Calculated properties

HSE06 hybrid DFT predicts that tetragonal Au₂NiSn [P4/mmm] has a bulk modulus of 137 GPa.

r2SCAN meta-GGA gives rhombohedral ordered Al₀.₇₅Ga₀.₂₅Sb₀.₂₅As₀.₇₅ [R3m] a bulk modulus of 69 GPa.

r2SCAN meta-GGA gives KTi5TaSi10As2 [Imm2] a bulk modulus of 104 GPa.

rVV10 gives monoclinic ordered LaSe₀.₇₅S₀.₂₅At [Cm] a bulk modulus of 26 GPa.